Calculations on tetragonal CrCs₂I₄ (space group No. 123) with r²SCAN yield a splitting between majority- and minority-spin CBMs of 0.00 eV.